First-principles data

Crystal, Space group, Functional, Result
HfV₄In, "F4̄3m, #216", r²SCAN, "5p orbital population per In atom (occupied states) 2.7; indium 5p band centre (filled states only, Fermi level at zero) -2.91 eV"
CaFeSi₂O₆, "C2/c, #15", r2SCAN+U, 3d orbital population per Fe atom (occupied states) 6.2; barycentre of the filled part of the Fe 3d band referenced to the valence band edge Ev -3.41 eV; 3p orbital population per Si atom (occupied states) 0.9; barycentre of the filled part of the Si 3p band referenced to the valence band edge Ev -6.83 eV; 2p orbital population per O atom (occupied states) 5.2; barycentre of the filled part of the O 2p band referenced to the valence band edge Ev -5.08 eV
Ni₂VGa, "P4/mmm, #123", r²SCAN, "4p orbital population per Ga atom (occupied states) 2.6; gallium 4p band centre (filled states only, Fermi level at zero) -4.76 eV"
TaRu₂Be, "Fm3̄m, #225", r²SCAN, "5d orbital population per Ta atom (occupied states) 3.7; tantalum 5d band centre (filled states only, Fermi level at zero) -2.99 eV; 4d orbital population per Ru atom (occupied states) 7.3; ruthenium 4d band centre (filled states only, Fermi level at zero) -2.40 eV"
Ba₈PtAg₂, "C2/m, #12", r²SCAN, "5p orbital population per Ba atom (occupied states) 6.0; barium 5p band centre (filled states only, Fermi level at zero) -14.64 eV; 5d orbital population per Pt atom (occupied states) 9.5; platinum 5d band centre (filled states only, Fermi level at zero) -3.22 eV; 4d orbital population per Ag atom (occupied states) 9.9; silver 4d band centre (filled states only, Fermi level at zero) -5.03 eV"
Ba₂Pd₅Si₄, "Fmmm, #69", r²SCAN, "5p orbital population per Ba atom (occupied states) 6.0; barium 5p band centre (filled states only, Fermi level at zero) -13.75 eV; 4d orbital population per Pd atom (occupied states) 9.3; palladium 4d band centre (filled states only, Fermi level at zero) -3.77 eV; 3p orbital population per Si atom (occupied states) 3.0; silicon 3p band centre (filled states only, Fermi level at zero) -3.31 eV"
Ni₂CuZn₉, "P1̄, #2", r²SCAN, "3d orbital population per Ni atom (occupied states) 9.1; nickel 3d band centre (filled states only, Fermi level at zero) -1.76 eV; 3d orbital population per Cu atom (occupied states) 9.8; copper 3d band centre (filled states only, Fermi level at zero) -3.61 eV; 3d orbital population per Zn atom (occupied states) 10; zinc 3d band centre (filled states only, Fermi level at zero) -7.92 eV"
MnCo₅Ga₄, "P4/mmm, #123", r²SCAN, "3d orbital population per Mn atom (occupied states) 5.7; manganese 3d band centre (filled states only, Fermi level at zero) -2.12 eV; 3d orbital population per Co atom (occupied states) 8.0; cobalt 3d band centre (filled states only, Fermi level at zero) -1.74 eV; 4s orbital population per Ga atom (occupied states) 1.1; gallium 4s band centre (filled states only, Fermi level at zero) -7.63 eV"
ZrTaZn₄, "F4̄3m, #216", r²SCAN, "4d orbital population per Zr atom (occupied states) 3.6; zirconium 4d band centre (filled states only, Fermi level at zero) -1.77 eV; 5d orbital population per Ta atom (occupied states) 4.5; tantalum 5d band centre (filled states only, Fermi level at zero) -1.54 eV; 3d orbital population per Zn atom (occupied states) 9.9; zinc 3d band centre (filled states only, Fermi level at zero) -7.44 eV"
Pd₃InSb₂, "Cmcm, #63", r²SCAN, "5s orbital population per Sb atom (occupied states) 1.6; antimony 5s band centre (filled states only, Fermi level at zero) -9.66 eV; 5p orbital population per Sb atom (occupied states) 3.2; antimony 5p band centre (filled states only, Fermi level at zero) -3.53 eV"
Ca16Mg12Al, Cm, r²SCAN, "3p orbital population per Al atom (occupied states) 3.7; aluminum 3p band centre (filled states only, Fermi level at zero) -1.42 eV"
C₁₂H₁₆Cl₄N₂O₆Pd, "P1̄, #2", r2SCAN+rVV10, 2p orbital population per C atom (occupied states) 2.4; barycentre of the filled part of the C 2p band referenced to the valence band edge Ev -5.55 eV; 2p orbital population per O atom (occupied states) 4.7; barycentre of the filled part of the O 2p band referenced to the valence band edge Ev -4.49 eV; 3p orbital population per Cl atom (occupied states) 5.5; barycentre of the filled part of the Cl 3p band referenced to the valence band edge Ev -1.99 eV
Y₂RuAl₄Ge₂, "I4/mmm, #139", r²SCAN, "4d orbital population per Y atom (occupied states) 2.2; yttrium 4d band centre (filled states only, Fermi level at zero) -2.49 eV; 4d orbital population per Ru atom (occupied states) 7.8; ruthenium 4d band centre (filled states only, Fermi level at zero) -2.72 eV; 3p orbital population per Al atom (occupied states) 1.9; aluminum 3p band centre (filled states only, Fermi level at zero) -3.84 eV"
Ti₆SnSb, "Amm2, #38", r²SCAN, "3d orbital population per Ti atom (occupied states) 3.0; titanium 3d band centre (filled states only, Fermi level at zero) -1.33 eV; 5s orbital population per Sn atom (occupied states) 1.4; tin 5s band centre (filled states only, Fermi level at zero) -8.44 eV; 5p orbital population per Sn atom (occupied states) 3.3; tin 5p band centre (filled states only, Fermi level at zero) -3.18 eV"
NbMn₃, "R3̄m, #166", r²SCAN, "4d orbital population per Nb atom (occupied states) 4.4; niobium 4d band centre (filled states only, Fermi level at zero) -2.03 eV; 3d orbital population per Mn atom (occupied states) 5.7; manganese 3d band centre (filled states only, Fermi level at zero) -2.97 eV"
CrGa12Al6, P-1, r²SCAN, "3d orbital population per Cr atom (occupied states) 5.3; chromium 3d band centre (filled states only, Fermi level at zero) -2.13 eV; 4s orbital population per Ga atom (occupied states) 1.1; gallium 4s band centre (filled states only, Fermi level at zero) -6.06 eV; 4p orbital population per Ga atom (occupied states) 2.0; gallium 4p band centre (filled states only, Fermi level at zero) -3.95 eV"
SrAg₂InGa, "Imm2, #44", r²SCAN, "4d orbital population per Ag atom (occupied states) 9.8; silver 4d band centre (filled states only, Fermi level at zero) -5.06 eV; 5s orbital population per In atom (occupied states) 1.3; indium 5s band centre (filled states only, Fermi level at zero) -5.65 eV; 5p orbital population per In atom (occupied states) 2.6; indium 5p band centre (filled states only, Fermi level at zero) -2.59 eV"
C12H9BrN2O2S, P-1, r2SCAN+rVV10, 2p orbital population per C atom (occupied states) 2.7; barycentre of the filled part of the C 2p band referenced to the valence band edge Ev -5.66 eV; 1s orbital population per H atom (occupied states) 0.6; barycentre of the filled part of the H 1s band referenced to the valence band edge Ev -6.94 eV; 2p orbital population per O atom (occupied states) 4.8; barycentre of the filled part of the O 2p band referenced to the valence band edge Ev -4.97 eV
K₃AcPu₂Te₆, "C2/m, #12", r2SCAN+rVV10, 5f orbital population per Pu atom (occupied states) 5.3; barycentre of the filled part of the Pu 5f band referenced to the valence band edge Ev -0.70 eV; 5s orbital population per Te atom (occupied states) 1.7; barycentre of the filled part of the Te 5s band referenced to the valence band edge Ev -10.12 eV; 5p orbital population per Te atom (occupied states) 4.7; barycentre of the filled part of the Te 5p band referenced to the valence band edge Ev -1.72 eV
C26H26Br2CuN6O2S2, P-1, r2SCAN+rVV10, 2p orbital population per N atom (occupied states) 3.4; barycentre of the filled part of the N 2p band referenced to the valence band edge Ev -6.02 eV; 1s orbital population per H atom (occupied states) 0.6; barycentre of the filled part of the H 1s band referenced to the valence band edge Ev -6.46 eV; 3d orbital population per Cu atom (occupied states) 9.3; barycentre of the filled part of the Cu 3d band referenced to the valence band edge Ev -2.74 eV
YCoAl11, C2/m, r²SCAN, "4d orbital population per Y atom (occupied states) 2.3; yttrium 4d band centre (filled states only, Fermi level at zero) -2.65 eV; 3d orbital population per Co atom (occupied states) 8.1; cobalt 3d band centre (filled states only, Fermi level at zero) -2.04 eV; 3p orbital population per Al atom (occupied states) 2.1; aluminum 3p band centre (filled states only, Fermi level at zero) -4.42 eV"
FrCuF₄, "P4/mbm, #127", r²SCAN, 3d orbital population per Cu atom (occupied states) 8.8; barycentre of the filled part of the Cu 3d band referenced to the valence band edge Ev -2.21 eV; 2p orbital population per F atom (occupied states) 5.6; barycentre of the filled part of the F 2p band referenced to the valence band edge Ev -2.25 eV
RbPbSnBr₅, "C2/c, #15", r2SCAN+rVV10, 4p orbital population per Rb atom (occupied states) 6.0; barycentre of the filled part of the Rb 4p band referenced to the valence band edge Ev -9.85 eV; 6s orbital population per Pb atom (occupied states) 2.0; barycentre of the filled part of the Pb 6s band referenced to the valence band edge Ev -6.86 eV; 6p orbital population per Pb atom (occupied states) 1.4; 5s orbital population per Sn atom (occupied states) 1.9
Sr3CaAu2, C2/m, r²SCAN, "5d orbital population per Au atom (occupied states) 9.9; gold 5d band centre (filled states only, Fermi level at zero) -4.84 eV"